Calculated properties

Compound & Space group & Functional & Result \\
\hline
tetragonal Ba3Sc2O7 & I4/mmm & DFT (r2SCAN) & unit-cell volume 378.0 Å³; number of formula units Z 2; volume per atom 15.75 Å³ \\
tetragonal Nb8Ir & I4/mmm & PET-OMAD-S (machine-learned potential) & unit-cell volume (Z = 2) 308.1 Å³ \\
orthorhombic Sr4FeNbO8 & Cmmm & PBE+U & unit-cell volume (28 atoms) 407.7 Å³; volume per atom 14.56 Å³ \\
tetragonal Ca2GdSiBr3 & P4/mmm & DFT (r2SCAN) & unit-cell volume 206.8 Å³; number of atoms in the cell 7; volume per atom 29.55 Å³ \\
tetragonal FeCoAg2 & P4/nmm & DFT (r2SCAN) & unit-cell volume (Z = 10) 572.4 Å³; volume per atom 14.31 Å³ \\
orthorhombic Cu2CdSiTe4 & Aem2 & DFT (PBEsol) & unit-cell volume 880.1 Å³; number of formula units Z 4 \\
monoclinic ScBiSb2Se3Te3 & Pm & DFT (PBE) & unit-cell volume (10 atoms) 320.2 Å³; volume per atom 32.02 Å³ \\
monoclinic CsNaZnS2 & C2/c & DFT (r2SCAN) & unit-cell volume 524.8 Å³; number of formula units Z 4 \\